DFT results

RbV2O5 [Pmmn] by MACE-MPA-0 (machine-learned potential) => lowest zone-center optical phonon frequency (negative if imaginary) 52.95 cm⁻¹
cubic CsCaBr3 by PBEsol => lowest zone-center optical phonon frequency (negative if imaginary) 28.91 cm⁻¹